Calculated properties

NaLiRaSnSe$_4$ (I-4)
functional: DFT (PBEsol)
lowest optical-branch frequency at the BZ center (negative for an imaginary mode): 52.89 1/cm
mean high-frequency relative permittivity: 5.857
directionally averaged long-wavelength refractive index: 2.420
refractive index difference n$_e$ − n$_o$: -0.017

β-Si$_3$N$_4$, vacant N site adjacent to H at an interstitial site
functional: r2SCAN meta-GGA
remark: v_N–H_i(-4) may not be converged; at or just beyond a band edge in HSE06
(3-/4-) CTL above the VBM: 5.32 eV

MnSc$_2$NpO$_8$ (Cmmm)
functional: r2SCAN meta-GGA
computed smallest direct gap: 1.61 eV
computed SOC-corrected band gap: 1.43 eV

C18H32CdN6O8 (C2)
functional: r²SCAN+rVV10
principal EFG component V$_{zz}$ at the Cd site: -9.85 ×10²¹ V/m²
Cd-site field-gradient asymmetry parameter: 0.50

Co2TiGa (Fm-3m)
functional: r2SCAN meta-GGA
B$_0$: 176 GPa

Ti2Ni-type Hf$_2$Pt
functional: r2SCAN meta-GGA
formation energy relative to the convex hull: 0.0 meV atom⁻¹
E$_{coh}$ per atom: 6.98 eV per atom
ρ: 15.21 g/cc
SOC-corrected formation energy: -0.859 eV per atom

film of Hg$_2$GeSe$_4$ (001) on Co$_3$O$_4$ (100)
functional: r²SCAN+rVV10
work of separation per unit area: 1.20 J/m^2
d$_{min}$ (film–substrate): 1.86 Å
potential step due to the interface dipole: -0.976 eV

MoFe$_5$ (F-43m)
functional: r2SCAN meta-GGA
single-crystal elastic constant C11: 235 GPa
single-crystal elastic constant C12: 112 GPa
single-crystal elastic constant C44: 111 GPa